r2SCAN gives Ta₁₄WSn intermetallic (Cmmm) an average Bader charge of Ta of 0.12 e, an average Bader charge of W of -0.86 e and an average Bader charge of Sn of -0.79 e.

r2SCAN predicts that the sodium chromium protactinium selenide Na₃Cr₂PaSe₆ (C2/m) has an average Bader charge of Na of 0.85 e, an average Bader charge of Cr of 1.18 e, an average Bader charge of Pa of 2.14 e and an average Bader charge of Se of -1.18 e.

r2SCAN gives Y₂Ni₃ intermetallic (Immm) an average Bader charge of Y of 1.51 e and an average Bader charge of Ni of -1.00 e.

r2SCAN gives BaNi2Si2 (I4/mmm) an average Bader charge of Ba of 1.28 e, an average Bader charge of Ni of -0.59 e and an average Bader charge of Si of -0.05 e.

r²SCAN+rVV10 predicts that CaCuBi₂ intermetallic (P4/nmm) has an average Bader charge of Ca of 1.37 e, an average Bader charge of Cu of -0.21 e and an average Bader charge of Bi of -0.58 e.

r2SCAN predicts that the platinum scandium sulfide PtSc₆S₄ (Cmcm) has an average Bader charge of Pt of -2.82 e, an average Bader charge of Sc of 1.55 e and an average Bader charge of S of -1.62 e.

r2SCAN predicts that Zn₄AsNI₂ (I-4) has an average Bader charge of Zn of 0.81 e, an average Bader charge of As of -0.72 e, an average Bader charge of N of -1.48 e and an average Bader charge of I of -0.53 e.

r2SCAN predicts that the yttrium tungsten carbide Y₂W₂C₃ (C2/m) has an average Bader charge of Y of 1.73 e, an average Bader charge of W of 0.96 e and an average Bader charge of C of -1.79 e.

r2SCAN predicts that La₄IrIn₃ intermetallic (P4/mmm) has an average Bader charge of La of 1.23 e, an average Bader charge of Ir of -1.72 e and an average Bader charge of In of -1.07 e.

r2SCAN gives Mg(HSeO3)2 (P21/c) an average Bader charge of Mg of 1.78 e, an average Bader charge of H of 0.65 e, an average Bader charge of Se of 2.11 e and an average Bader charge of O of -1.22 e.

r2SCAN predicts that Cs2TlRhF6 (Fm-3m) has an average Bader charge of Cs of 0.92 e, an average Bader charge of Tl of 0.92 e, an average Bader charge of Rh of 1.63 e and an average Bader charge of F of -0.73 e.

r²SCAN+rVV10 predicts that the calcium magnesium arsenide Ca₂MgAs₂ (Cmc2₁) has an average Bader charge of Ca of 1.42 e, an average Bader charge of Mg of 1.56 e and an average Bader charge of As of -2.20 e.